First-principles data

[r2SCAN meta-GGA] Pt2RuY3 (P4/mmm): Y 4d PDOS at E_F (states/eV/Y atom) = 0.37, Ru 4d PDOS at E_F (states/eV/Ru atom) = 0.34, Pt 5d PDOS at E_F (states/eV/Pt atom) = 0.18
[r2SCAN meta-GGA] AlScLa2O (P4/mmm): La 5d PDOS at E_F (states/eV/La atom) = 1.27, La 4f PDOS at E_F (states/eV/La atom) = 0.18, Sc 3d PDOS at E_F (states/eV/Sc atom) = 1.16, Al 3p PDOS at E_F (states/eV/Al atom) = 0.72, O 2p PDOS at E_F (states/eV/O atom) = 0.036
[r2SCAN meta-GGA] Sc3TiCo8 (R3m): Sc 3d PDOS at E_F (states/eV/Sc atom) = 0.48, Ti 3d PDOS at E_F (states/eV/Ti atom) = 0.98, Co 3d PDOS at E_F (states/eV/Co atom) = 0.95
[r2SCAN meta-GGA] Sc2ZrZn3 (P4/mmm): Sc 3d PDOS at E_F (states/eV/Sc atom) = 1.05, Zr 4d PDOS at E_F (states/eV/Zr atom) = 1.01, Zn 3d PDOS at E_F (states/eV/Zn atom) = 0.015